Computed values

According to r2SCAN+U, triclinic AgNi(SO₄)₂ (#2) (at a temperature of 300 K) has a v_median of heat-carrying phonons of 2.1 km s⁻¹.

According to r2SCAN, stillwellite-type BaBAsO₅ (at a temperature of 300 K) has a median heat-carrier speed in the most thermally conductive direction of 2.8 km s⁻¹.